HfTaB2 [Amm2, no. 38] by DFT-r2SCAN → unscreened free-electron (Drude) plasma energy 5.09 eV, smallest principal Drude plasma energy ħω_p 3.65 eV, energy of the lowest plasmon mode 21.89 eV, solar absorptance of an opaque sample 48 %, daylight transmission at 10 nm thickness 26 %, width of the photon-energy range with hyperbolic dispersion 0.19 eV
ScRhCuZn [F-43m] by DFT-r2SCAN → unscreened free-electron (Drude) plasma energy 5.77 eV, energy of the lowest plasmon mode 13.37 eV, plasmonic figure of merit −ε′/ε″ at 633 nm 0.24, solar absorptance of an opaque sample 37 %, daylight transmission at 10 nm thickness 39 %, average interband ε₂ between 800 and 2500 nm 34
LaZnSi [Pmmm, no. 47] by DFT-r2SCAN → unscreened free-electron (Drude) plasma energy 3.13 eV, smallest principal Drude plasma energy ħω_p 2.86 eV, energy of the lowest plasmon mode 13.37 eV, solar absorptance of an opaque sample 51 %, daylight transmission at 10 nm thickness 28 %, width of the photon-energy range with hyperbolic dispersion 0.00 eV
ScGeSe [P4/nmm, no. 129] by DFT-r2SCAN → unscreened free-electron (Drude) plasma energy 5.39 eV, smallest principal Drude plasma energy ħω_p 1.38 eV, energy of the lowest plasmon mode 18.36 eV, solar absorptance of an opaque sample 47 %, width of the photon-energy range with hyperbolic dispersion 0.39 eV
Zn8Si [I4/mmm, no. 139] by DFT-r2SCAN → unscreened free-electron (Drude) plasma energy 10.35 eV, smallest principal Drude plasma energy ħω_p 10.13 eV, energy of the lowest plasmon mode 13.18 eV, plasmonic figure of merit −ε′/ε″ at 633 nm 2.6, solar absorptance of an opaque sample 11 %, daylight transmission at 10 nm thickness 17 %
YSc2In [Immm, no. 71] by DFT-r2SCAN → unscreened free-electron (Drude) plasma energy 2.95 eV, smallest principal Drude plasma energy ħω_p 2.35 eV, energy of the lowest plasmon mode 12.60 eV, solar absorptance of an opaque sample 46 %, daylight transmission at 10 nm thickness 29 %, width of the photon-energy range with hyperbolic dispersion 0.00 eV
TaMoPt2 [P4/mmm, no. 123] by DFT-r2SCAN → unscreened free-electron (Drude) plasma energy 5.42 eV, smallest principal Drude plasma energy ħω_p 5.02 eV, energy of the lowest plasmon mode 13.85 eV, solar absorptance of an opaque sample 37 %, daylight transmission at 10 nm thickness 12 %, width of the photon-energy range with hyperbolic dispersion 0.00 eV
MgTiIrIn [P4mm] by DFT-r2SCAN → unscreened free-electron (Drude) plasma energy 1.77 eV, smallest principal Drude plasma energy ħω_p 1.46 eV, energy of the lowest plasmon mode 12.66 eV, solar absorptance of an opaque sample 42 %, daylight transmission at 10 nm thickness 20 %, width of the photon-energy range with hyperbolic dispersion 0.00 eV